Calculated properties

Compound  Symmetry  Case  Theory  Mode-averaged relative phonon linewidth ⟨Γ/ω⟩ (HSE06 + BTE, 300 K) [%]
Be4B6O12S  I-43m  temperature: 300  Boltzmann equation in the hybrid HSE06  0.24